First-principles data

* intermetallic Ti₅Mo₄Al (P4/mmm): DFT-PBEsol cell volume V (10 atoms) 154.9 Å³
* Na₂NiO₂ (sodium nickel oxide) (Immm): r2SCAN+U volume of the unit cell (Z = 2) 121.7 Å³
* intermetallic Nb₃Al₄ (Immm): DFT-PBEsol conventional cell volume 228.1 Å³, number of formula units Z 2
* TaTe2Br6 (P-1): DFT-r2SCAN conventional cell volume (18 atoms) 733.0 Å³, volume per atom 40.72 Å³
* Ce2AgAuSi2 (P3m1): PET-OMat-S (machine-learned potential) cell volume V (6 atoms) 133.0 Å³
* In4SbAsP2 (I-4): r2SCAN+rVV10 volume of the unit cell 451.2 Å³, number of atoms in the cell 16, volume per atom 28.20 Å³
* ScGa₂AlO₆ (scandium gallium aluminum oxide) (Cm): DFT-PBEsol volume of the conventional unit cell (20 atoms) 218.5 Å³
* TiNb3O6 (R-3): r2SCAN+rVV10 cell volume V (hexagonal axes, Z = 6) 777.6 Å³
* Ga₂TeS (P4/mmm): DFT (LDA) conventional cell volume 82.47 Å³, number of formula units Z 1
* TiTa₂WS₈ (titanium tantalum tungsten sulfide) (P2/m): DFT (LDA) unit cell volume 208.3 Å³, number of formula units Z 1
* Pb2Sn2HgSe5 (Cm): r2SCANh cell volume (Z = 2) 571.0 Å³
* SiSn (Amm2): PET-OMAD-S (machine-learned potential) volume of the conventional unit cell 427.9 Å³, number of formula units Z 8